## AgBi2S3F (P21/m)
r2SCAN results
conventional cell volume (Z = 2): 305.6 Å³
volume per atom: 21.83 Å³

## tetragonal Ti2Cu2WRu3 (P4mm, tetragonal)
PBEsol results
conventional cell volume (Z = 1): 109.3 Å³
volume per atom: 13.66 Å³

## orthorhombic C13H16Ru (P2_12_12_1, orthorhombic)
PET-MAD-S 1.6+D3(BJ) (machine-learned potential) results
conventional cell volume: 995.1 Å³
number of formula units Z: 4
volume per atom: 8.293 Å³

## tetragonal ordered Al0.5Ga0.5P (P-4m2, tetragonal)
GFN1-xTB (tight binding) results
conventional cell volume: 87.69 Å³
number of atoms in the cell: 4
volume per atom: 21.92 Å³